Formula & Symmetry & Theory & Result \\
\hline
AgNbN2 & R-3m & r2SCAN+rVV10 & shear modulus μ 56 GPa; E-modulus 153 GPa \\
monoclinic Mg$_2$PdZn$_2$ & #15 & DFT (r2SCAN) & width of the hyperbolic region 0.00 eV; ⟨ε$_2$^inter⟩ (800–2500 nm) 42 \\
trigonal KMnNpCl$_6$ & #163 & r2SCAN+U+rVV10 & magnitude of m$_s$(Mn) with SOC 4.49 Bohr magnetons; magnitude of m$_s$(Np) with SOC 3.55 Bohr magnetons \\
tetragonal Ca$_2$HfPt$_4$Ge$_3$ & #115 & DFT (r2SCAN) & shear modulus μ 33.5 GPa; E-modulus 91.9 GPa; lateral contraction ratio ν 0.37; density 10.9 g/cm³; bulk modulus 115 GPa; Ranganathan–Ostoja-Starzewski anisotropy index 0.58 \\